| Crystal | Symmetry | Method | Electron effective mass m* [mₑ] |
|---|---|---|---|
| AgP3O8 | C2/m | HISS | 0.64 |
| MgSiPSb | Cc, no. 9 | PBEsol+SOC | 0.34 |